First-principles data

[r²SCAN+U] Co₃O₁₄P₄Sr (P2₁/c): magnetic moment = 0.00 μB/formula unit
[r²SCAN] Ca2RhF8 (C2/m): total magnetic moment = 1.00 μB per formula unit
[r²SCAN+rVV10] ZnAl₂S₄ (zinc thioaluminate) (I4̄): total magnetic moment per formula unit = 0.00 μB
[HSE] VPt2S3Se3 (Cm) (remark: another spin order may be lower): total magnetic moment = 1.00 μB per formula unit
[r²SCAN] AlN₄PSi (P2₁/m): net moment per formula unit = 0.00 μB
[r²SCAN] MnNRhSr₂ (P4/mmm) (remark: another spin order may be lower): total spin moment = 4.48 μB per formula unit
[AM05] CoNNi₂Pt (P4/mmm) (remark: not the ground state): total spin moment = 0.00 μB per formula unit
[r²SCAN+rVV10] NaHg2TaBr6 (Fm-3m): total magnetic moment = 0.00 μB/formula unit